{"formula": "GeSi3", "sg": "P3m1", "case": "-0.8% biaxial strain in the (0001) plane", "xc": "DFT-r2SCAN", "remark": "doubtful", "electron effective mass [m_0]": 0.27}
{"formula": "cubic GaP", "case": "biaxially strained by +2.4% in the (001) plane", "xc": "PBE+D3(BJ)", "electron effective mass [m_0]": 0.32, "expt.": "GaP (F-43m): electron mass 0.25 m_e (n-type, cyclotron mass, B along [100], pulsed-field cyclotron resonance)"}
{"formula": "MgCdTe2", "sg": "P3m1", "case": "biaxially strained by +1.6% in the (0001) plane, cell otherwise fixed", "xc": "DFT-PBEsol", "electron effective mass [m_0]": 0.10}
{"formula": "beta-cristobalite SiO2", "sg": "Fd-3m", "xc": "DFT-r2SCAN", "electron effective mass [m_0]": 0.61, "expt.": "SiO2 (amorphous): electron mass 0.5 m_e (film, tunnelling effective mass, thermally grown thin oxide, Fowler-Nordheim tunnelling)"}
{"formula": "B2NP", "sg": "P-4m2", "xc": "DFT-PBE", "electron effective mass [m_0]": 0.27}
{"formula": "AgCs2SbCl6 double perovskite", "sg": "Fm-3m", "case": "at 4 gigapascals", "xc": "DFT-r2SCAN", "electron effective mass [m_0]": 0.36}
{"formula": "AlScN2", "sg": "P-4m2", "case": "biaxially strained by +1.5% in the (100) plane", "xc": "WC", "electron effective mass [m_0]": 0.62}
{"formula": "half-Heusler TiPtGe", "sg": "F-43m", "case": "+0.8% biaxial strain in the (001) plane", "xc": "GLLB-SC", "remark": "doubtful", "electron effective mass [m_0]": 0.55}
{"formula": "Pb2Rb2O3", "sg": "R32", "xc": "DFT-r2SCAN", "electron effective mass [m_0]": 0.60}
{"formula": "cubic BP", "case": "biaxially strained by -0.75% in the (110) plane", "xc": "DFT-r2SCAN", "electron effective mass [m_0]": 0.31, "expt.": "unstrained BP (zincblende, F-43m): electron mass 0.67 m_e (300 K)"}
{"formula": "Cu2SiSeS2", "sg": "Imm2", "xc": "DFT-r2SCAN", "electron effective mass [m_0]": 0.37}
{"formula": "InScN2", "sg": "R-3m", "case": "[0001], [1-100] shear strain component = +5.4%", "xc": "DFT-PBEsol", "electron effective mass [m_0]": 0.69}
{"formula": "antiperovskite Ca3NSb", "xc": "TASK", "electron effective mass [m_0]": 0.26}
{"formula": "Pb4SSeTe2", "sg": "Pmm2", "xc": "DFT-PBE", "remark": "doubtful", "electron effective mass [m_0]": 0.15}
{"formula": "ZnMg2O3", "sg": "I4/mmm", "case": "biaxially strained by +1.5% in the (001) plane", "xc": "DFT-PBEsol", "electron effective mass [m_0]": 0.29}
{"formula": "ZnSiN2", "sg": "R-3m", "xc": "mBJ", "electron effective mass [m_0]": 0.46}
{"formula": "B1 SrTe", "xc": "DFT-PBE", "electron effective mass [m_0]": 0.36}
{"formula": "wurtzite AlN", "xc": "GLLB-SC", "electron effective mass [m_0]": 0.32}
{"formula": "Ba2CrSe2Br2", "sg": "I4/mmm", "xc": "r²SCAN+rVV10", "electron effective mass [m_0]": 0.71}
{"formula": "cristobalite-type BPO4", "case": "at 4.5 gigapascals", "xc": "DFT-PBEsol", "electron effective mass [m_0]": 0.57}
{"formula": "CdSr2As2", "sg": "Cmc2_1", "xc": "DFT-r2SCAN", "electron effective mass [m_0]": 0.15}
{"formula": "SrO2H2", "sg": "P-3m1", "xc": "r²SCAN+rVV10", "electron effective mass [m_0]": 0.48}
{"formula": "AuAgLu2O4", "sg": "P2/m", "xc": "DFT-r2SCAN", "electron effective mass [m_0]": 0.64}
{"formula": "cuprite Cu2O", "xc": "MS2", "electron effective mass [m_0]": 0.99, "expt.": "electron mass 0.96 m_e"}